Boltzmann equation in r2SCAN predicts that IrTaO₄ (I4₁md, No. 109) has a ratio of coherence conductivity κ_c to total lattice thermal conductivity κ_L at 300 K (BTE with the r2SCAN functional) of 3.20 %, a κ_L anisotropy (max/min) at 300 K from the r²SCAN phonon BTE of 1.13, a lowest principal lattice thermal conductivity at 300 K from the phonon Boltzmann equation with r2SCAN force constants of 12.73 W m⁻¹ K⁻¹, an average phonon linewidth-to-frequency ratio at 300 K from the Boltzmann transport equation with r2SCAN of 1.22 %, a lattice thermal conductivity (κ_xx + κ_yy + κ_zz)/3 at 300 K (r2SCAN, BTE) of 13.86 W m⁻¹ K⁻¹ and an isotropically averaged lattice contribution to the thermal conductivity for a crystallite size of 20 nm at 300 K (DFT, r2SCAN) of 4.53 W m⁻¹ K⁻¹.